First-principles data

crystal; space group; functional; relative change in magnetic moment per unit volumetric strain, (dM/M)/(dV/V); bulk modulus B [GPa]; expt.
PtMnMgO₆; No. 163; DFT (r2SCAN); 1.04; 201; -
pyroxmangite (manganese metasilicate); No. 2; r2SCAN+U; 0.05; 96.6; MnSiO3 (clinopyroxene P21/c): bulk modulus 102 GPa
LaCo2As2; I4/mmm; DFT (r2SCAN); 0.46; 93.9; -
Cu₂CoZr₃; No. 65; DFT (r2SCAN); 1.67; 125; -
Pt₂Mn₂O₇; No. 227; r2SCAN+U; 0.71; 184; -
In₈CoLa₂; No. 123; DFT (r2SCAN); 5.37; 58.8; -
GaFe₆Si; No. 123; DFT (r2SCAN); 0.70; 170; -
MnCo₂S₄; No. 74; DFT (r2SCAN); 0.84; 86.1; -
SnCr₈Cu₃S₁₆; No. 160; DFT (r2SCAN); 0.50; 93.5; -
Cr2Mn21C6; P1; DFT (r2SCAN); 1.89; 124; -
Cu₂YF₆; No. 12; DFT (r2SCAN); 0.06; 59.9; -
Cu2MnSn; Fm-3m; DFT (r2SCAN); 0.34; 113; -
MnCr₅; No. 65; DFT (r2SCAN); 1.57; 74.9; -
RhNi₄; No. 87; DFT (r2SCAN); 0.76; 224; -
ordered W₀.₅Mo₀.₅MnP₂; No. 187; DFT (r2SCAN); 1.93; 146; -
ZnRh₆Ni; No. 12; DFT (r2SCAN); 2.19; 245; -